Computed values

Within r2SCAN, WAg (Cmmm) is found to have a volume of the unit cell of 66.20 Å³ and a number of atoms in the cell of 4.
Within vdW-DF-cx, Na4BaAs2 (R-3m) is found to have a volume of the unit cell (hexagonal axes, Z = 3) of 572.7 Å³.
I2O5 (P-1) was studied in r2SCAN+D3, where its volume of the unit cell equals 224.4 Å³, its number of atoms in the cell equals 14 and its volume per atom equals 16.03 Å³.
PbZnF6 (R-3) was studied in PBE, where its volume of the unit cell (hexagonal axes) equals 369.8 Å³ and its number of atoms in the cell equals 24.
Ta3WGe4Si4 (Cm) was studied in r2SCAN, where its volume of the unit cell equals 360.0 Å³ and its number of atoms in the cell equals 24.
Within r2SCAN, ZrPo (P6_3/mmc) is found to have a volume of the unit cell of 104.6 Å³ and a number of atoms in the cell of 4.
Within PET-OMat-S (machine-learned potential), Si (Cmcm) is found to have a volume of the unit cell (8 atoms) of 163.4 Å³.
Tl4CaO3 (Cc) was studied in r2SCAN, where its volume of the unit cell equals 816.3 Å³ and its number of formula units Z equals 4.
delta-SrSiO3 was studied in PBE0, where its volume of the unit cell (30 atoms) equals 427.8 Å³ and its volume per atom equals 14.26 Å³.
Within r2SCAN, Mg5Cu (P-62m) is found to have a volume of the unit cell (Z = 1) of 118.1 Å³.
Ra5SrS6 (C2/m) was studied in r2SCAN+rVV10, where its volume of the unit cell (24 atoms) equals 822.0 Å³ and its volume per atom equals 34.25 Å³.
Within PBEsol, MoCo5 (Cmmm) is found to have a volume of the unit cell of 130.2 Å³ and a number of formula units Z of 2.